Computed values

Hf(SO4)2 (space group Pnma), holes by HSE06+SOC (remark: The holes are so heavy that they may hop rather than move in bands, which the calculation assumes) → maximum S²σ/τ at 300 K 8.7 ×10¹⁰ W/(m K² s), maximum S²σ/τ at 600 K 10 ×10¹⁰ W/(m K² s), maximum S²σ/τ at 900 K 10 ×10¹⁰ W/(m K² s)
TlDyTe2 (space group R-3m), electron transport by r²SCAN+SOC (remark: The undoped crystal's own electrons and holes change the coefficient by 10 μV/K or more up to 10¹⁸ per cm³ at 600 K and up to 10¹⁹ at 900 K, and the second set's often at heavier doping and lower temperature too. Those values hang on the gap, and on giving electrons and holes the same relaxation time. r2SCAN usually makes a gap too narrow. In the DFT code and without spin-orbit coupling, HSE06 gives these bands a gap of 0.95 eV) → maximum S²σ/τ at 300 K 29 ×10¹⁰ W/(m K² s), maximum S²σ/τ at 600 K 55 ×10¹⁰ W/(m K² s), maximum S²σ/τ at 900 K 74 ×10¹⁰ W/(m K² s)
double perovskite Ba2MgUO6, electron transport by r²SCAN+SOC (remark: The undoped crystal's own electrons and holes change the coefficient by 10 μV/K or more up to 10¹⁸ per cm³ at 900 K, and the second set's often at heavier doping and lower temperature too. Those values hang on the gap, and on giving electrons and holes the same relaxation time. r2SCAN usually makes a gap too narrow. HSE06 gives these bands a gap of 3.63 eV; The electrons are so heavy that they may hop rather than move in bands, which the calculation assumes) → maximum S²σ/τ at 300 K 0.16 ×10¹⁰ W/(m K² s), maximum S²σ/τ at 600 K 0.082 ×10¹⁰ W/(m K² s), maximum S²σ/τ at 900 K 0.055 ×10¹⁰ W/(m K² s)
Cu2ZnSiSe3S (space group Cm), electron transport by r²SCAN+SOC → maximum S²σ/τ at 300 K 4.1 ×10¹⁰ W/(m K² s), maximum S²σ/τ at 600 K 15 ×10¹⁰ W/(m K² s), maximum S²σ/τ at 900 K 32 ×10¹⁰ W/(m K² s)
Ba2ZnBiAs (space group P2_1/m), valence-band holes by r²SCAN+SOC (remark: The undoped crystal's own electrons and holes change the coefficient by 10 μV/K or more up to 10¹⁸ per cm³ at 600 K and up to 10¹⁹ at 900 K, and the second set's often at heavier doping and lower temperature too. Those values hang on the gap, and on giving electrons and holes the same relaxation time. r2SCAN usually makes a gap too narrow. HSE06 gives these bands a gap of 0.57 eV) → maximum S²σ/τ at 300 K 3.2 ×10¹⁰ W/(m K² s), maximum S²σ/τ at 600 K 9.4 ×10¹⁰ W/(m K² s), maximum S²σ/τ at 900 K 14 ×10¹⁰ W/(m K² s)
Zr3Ni4Sb2As2 (space group I-42m), electron transport by r²SCAN+SOC (remark: The undoped crystal's own electrons and holes change the coefficient by 10 μV/K or more up to 10¹⁸ per cm³ at 600 K and up to 10¹⁹ at 900 K, and the second set's often at heavier doping and lower temperature too. Those values hang on the gap, and on giving electrons and holes the same relaxation time. r2SCAN usually makes a gap too narrow. HSE06 gives these bands a gap of 0.75 eV) → maximum S²σ/τ at 300 K 14 ×10¹⁰ W/(m K² s), maximum S²σ/τ at 600 K 41 ×10¹⁰ W/(m K² s), maximum S²σ/τ at 900 K 71 ×10¹⁰ W/(m K² s)
BaY6Si3B6O24F2 (space group P3m1), electron transport by r²SCAN+SOC → maximum S²σ/τ at 300 K 3.7 ×10¹⁰ W/(m K² s), maximum S²σ/τ at 600 K 8.3 ×10¹⁰ W/(m K² s), maximum S²σ/τ at 900 K 13 ×10¹⁰ W/(m K² s)
Ag3Sc(AsO4)2 (space group C2/m), holes by HSE06+SOC (remark: The holes are so heavy that they may hop rather than move in bands, which the calculation assumes) → maximum S²σ/τ at 300 K 13 ×10¹⁰ W/(m K² s), maximum S²σ/τ at 600 K 12 ×10¹⁰ W/(m K² s), maximum S²σ/τ at 900 K 10 ×10¹⁰ W/(m K² s)
Sn2O(CN2) (space group Pccn), electron transport by HSE06+SOC → maximum S²σ/τ at 300 K 5.9 ×10¹⁰ W/(m K² s), maximum S²σ/τ at 600 K 21 ×10¹⁰ W/(m K² s), maximum S²σ/τ at 900 K 38 ×10¹⁰ W/(m K² s)
MgSnAsP (space group Cc), valence-band holes by r²SCAN+SOC → max. power factor/τ (Seebeck magnitude ≥ 100 μV/K, T = 300 K) 9.4 ×10¹⁰ W/(m K² s)
Ba3Ca2Si2N6 (space group C2/c), electron transport by r²SCAN+SOC → maximum S²σ/τ at 300 K 3.2 ×10¹⁰ W/(m K² s)
IrBr3 (space group C2/m), electron transport by HSE06+SOC → maximum S²σ/τ at 300 K 22 ×10¹⁰ W/(m K² s), maximum S²σ/τ at 600 K 38 ×10¹⁰ W/(m K² s), maximum S²σ/τ at 900 K 42 ×10¹⁰ W/(m K² s)